DFT results

Au₈In₂Al [C2/m] was studied in r2SCAN meta-GGA, where its Au 5d projected DOS at the Fermi level (states/eV per Au atom) equals 0.081, its In 5s projected DOS at the Fermi level (states/eV per In atom) equals 0.13, its In 5p projected DOS at the Fermi level (states/eV per In atom) equals 0.40 and its Al 3p projected DOS at the Fermi level (states/eV per Al atom) equals 0.38.
Mg3PdPt [Cmcm] was studied in r2SCAN meta-GGA, where its Pd 4d projected DOS at the Fermi level (states/eV per Pd atom) equals 0.16 and its Pt 5d projected DOS at the Fermi level (states/eV per Pt atom) equals 0.20.